Calculated properties

According to r2SCAN+rVV10, tetragonal CoGe$_{2}$Zr in P4/nmm, no. 129 has a bulk modulus of 121 GPa. According to DFT (r2SCAN), monoclinic Co$_{3}$Ge$_{5}$Ho$_{2}$ in C2/c, no. 15 has a net moment without 4f moments of 1.28 μB per formula unit, a magnetisation without 4f moments of 0.094 T and a spin polarisation at Fermi level percent without 4f moments of -10. According to r2SCAN+rVV10, C11H18N2Sn in P-1 has an energy above hull of 145 meV/atom, a cohesive energy of 4.44 eV/atom, a density of 1.75 g/cm³ and a formation energy with spin-orbit coupling of -0.067 eV/atom. According to DFT (LDA), tetragonal Co$_{2}$FeGa$_{2}$Ir$_{2}$Zn in P4/mmm, no. 123 ((2+2) SL) has a bulk modulus of 246 GPa.